Simulation summary

brookite TiO2 (Pbca), +2.25% shear strain between [100] and [001] by PBEsol -> lowest optical phonon at the zone centre (negative if imaginary) 118.9 cm⁻¹
orthorhombic palladium monosilicide by r2SCAN with the coupling to phonons -> Sommerfeld coefficient γ in r2SCAN, with any correction for spin-orbit coupling 1.60 mJ/(mol K²)
Li3TlTiS4 (P-43m), Co on Li's site by r2SCAN+rVV10 with HSE06 band edges (remark: further charges may be stable) -> unpaired electrons (charge +1) 3, unpaired electrons (charge 0) 2, unpaired electrons (charge -1) 1
Ge₂SiO₆ (C2/c), Cl incorporated on the O sublattice, Wyckoff position 8f (0.25, 0.05, 0.71) by r2SCAN with HSE06 band edges -> transition level above valence band (+1/-1) 3.84 eV, transition level below conduction band (+1/-1) 2.07 eV
PbSrGeO₄ (P2₁2₁2₁), absolute temperature 300 K by r2SCAN -> lattice thermal conductivity within one 100 nm grain (a) 1.1 W/(m K), lattice thermal conductivity within one 100 nm grain (b) 1.1 W/(m K), lattice thermal conductivity within one 100 nm grain (c) 1.2 W/(m K)
Zn₂Pt₂La (I4/mmm), Ga incorporated on the Zn sublattice, x_Ga = 10% by HSE06 -> density of states within about 0.4 eV of the Fermi level 0.382 states/eV per atom
Sn₂Ag₂Ba (P4/nmm) by r2SCAN -> nearest neighbours (Ag–Sn) 2.78 Å, nearest neighbours (Ba–Sn) 3.68 Å
Pt(NH3)2(OH)2Cl2 (P21/m) by r2SCAN+rVV10 -> hole mass (along b) 2.3 m_e, hole mass (at 7° from [10−1]) 2.9 m_e, hole mass (at 9° from [101]) 10 m_e
SrMo₃O₁₄P₂ (P2₁/m), absolute temperature 600 K by r2SCAN+U -> lattice thermal conductivity (a) 0.85 W/(m K)
SrCa3F8 (Pm-3m) by r2SCAN -> field gradient's asymmetry (F) 0.00
Zr₃DyN₂ (R3̄m) by r2SCAN -> volume 17 Å³ per atom
Ti₂NiO₅ (C2/c) by r2SCAN+U and HSE06 -> highest polar longitudinal frequency 891 cm-1